DFT results

When orthorhombic K2SBr3F3 (Fmm2, No. 42) is calculated with r²SCAN, the conventional cell volume is 929.5 Å³ and the number of formula units Z is 4.
We ran PBEsol on tetragonal CaCo2Si2N (I4/mmm, No. 139) and found that its conventional cell volume is 160.6 Å³ and its number of atoms in the cell is 12.
We ran SOGGA11 on trigonal Mn9SiGe2 (P-3m1, No. 164) and found that its conventional cell volume is 151.6 Å³ and its number of formula units Z is 1.
We ran PET-MAD-S 1.6 (machine-learned potential) on thortveitite-type Ca2As2O7 (C2/m) and found that its conventional cell volume is 316.5 Å³ and its number of formula units Z is 2.
When cubic Laves phase YRh2 is calculated with MS2, the conventional cell volume (24 atoms) is 417.8 Å³.
When orthorhombic GdTe3 (Cmcm, No. 63) is calculated with rVV10, the conventional cell volume (Z = 4) is 506.4 Å³.
When rhombohedral In4GaP4As (R3m, No. 160) is calculated with PET-MAD-S 1.6 (machine-learned potential), the conventional cell volume (hexagonal axes) is 753.9 Å³ and the number of atoms in the cell is 30.
We ran PBEsol on rhombohedral TiWCo3Al3 (R-3m, No. 166) and found that its conventional cell volume (hexagonal axes) is 308.6 Å³, its number of formula units Z is 3 and its volume per atom is 12.86 Å³.
When corundum-type V2O3 is calculated with HSEsol, the conventional cell volume (hexagonal axes, Z = 6) is 294.0 Å³ and the volume per atom is 9.800 Å³.
When orthorhombic VCuPd2 (F222, No. 22) is calculated with PBEsol, the conventional cell volume (16 atoms) is 213.6 Å³.
When orthorhombic WSi2C3 (Imm2, No. 44) is calculated with vdW-DF2, the conventional cell volume is 145.5 Å³ and the number of formula units Z is 2.
When rhombohedral Cs3InF4 (R3m, No. 160) is calculated with r²SCAN, the conventional cell volume (hexagonal axes) is 636.2 Å³, the number of formula units Z is 3 and the volume per atom is 26.51 Å³.